First-principles data

* Ra3Bi4O12 (Cmmm, no. 65): GGA-PBEsol shear elastic modulus 67 GPa, Young's modulus E 167 GPa
* Ba3In2Ga3 (P63/mmc, no. 194): r²SCAN d_NN(Ga–Ga) 2.54 Å, closest In–Ga contact distance 2.81 Å, d_NN(Ba–Ba) 3.47 Å, closest Ba–Ga contact distance 3.65 Å
* V2PtSi2 (Immm, no. 71): HSE E_form -0.56 eV per atom
* ordered ZnTe0.25Se0.75 (R3m, no. 160), N substituting for Te: HSE acceptor ionization energy (0/1-) 0.08 eV, (0/1-) level's depth below the conduction band minimum 1.44 eV
* Ca5Zn2Ga (I4/mcm, no. 140): r²SCAN (ρλ)_max (worst transport axis) 43.2 ×10⁻¹⁶ Ω m², degree of spin polarization of the current 20 %
* Ca3Al2Si3O12 garnet, antisite Al on the Ca sublattice: r2SCAN with HSE06 band edges (1+/0) level relative to the valence band maximum 6.08 eV, donor ionization energy (1+/0) 0.98 eV, acceptor ionization energy (0/1-) 6.70 eV, (0/1-) level's depth below the conduction band minimum 0.36 eV
* HfZrTiNi2Pd2As4 (Pm, no. 6), p-type transport: r2SCAN+SOC (remark: The undoped crystal's own electrons and holes change the coefficient by 10 μV/K or more up to 10²⁰ per cm³ at 300 K, up to 10²¹ at 600 K and up to 10²¹ at 900 K, and the second set's often at heavier doping and lower temperature too. Those values, of which some even have their sign reversed, hang on the overlap, and on giving electrons and holes the same relaxation time. r2SCAN can close a real gap. HSE06 gives these bands no gap) Seebeck coefficient (1e+18 cm⁻³ doping, 300 K) 0 μV K⁻¹, Seebeck coefficient (1e+19 cm⁻³ doping, 300 K) 1 μV K⁻¹, Seebeck coefficient (1e+20 cm⁻³ doping, 300 K) 13 μV K⁻¹, Seebeck coefficient (1e+21 cm⁻³ doping, 300 K) 44 μV K⁻¹
* ScZn3AlO6 (R3m, no. 160), 1.5 GPa: GGA-PBEsol calculated electronic band gap 2.07 eV
* MgCo4B4 (Cmme, no. 67): r²SCAN (ρλ)_max (worst transport axis) 60.0 ×10⁻¹⁶ Ω m²
* Ga2GeTe (I-42d), Ni on Ga's site: r2SCAN+rVV10 with HSE06 band edges unpaired-spin count for q = 0 1, unpaired-spin count for q = -1 2, unpaired-spin count for q = -2 1
* Hg4S2SeTe (Cm, no. 8): GGA-PBEsol (remark: doubtful) mean nearest-neighbor separation 2.592 Å, a 15.93 Å, c-axis lattice parameter 7.431 Å
* In3Al2P2As3 (R3m, no. 160), +0.5% (0001) biaxial strain: GFN1-xTB (tight binding) energy difference ΔE with respect to the unstrained lattice 0.352 meV per atom, mean in-plane stress (negative in compression) 0.482 GPa
* CdSc4Hf(AsO4)6 (Imm2): r²SCAN E_form -2.30 eV per atom
* film of a-LuTaO4 on GaN: dielectric-dependent PBE0 (remark: a learned potential made the glass) calculated insulator band gap 5.969 eV
* Cu2Sc2STe3 (C2, no. 5), +1.5% biaxial (100) strain at constant perpendicular cell length: GGA-PBEsol energy difference ΔE with respect to the unstrained lattice 3.957 meV per atom, mean in-plane stress (negative in compression) 1.833 GPa
* LaInO3 (P63/mmc), -1.2% biaxial strain in the (0001) plane: GGA-PBEsol lowest ω_opt(Γ) (< 0 if imaginary) 67.73 cm⁻¹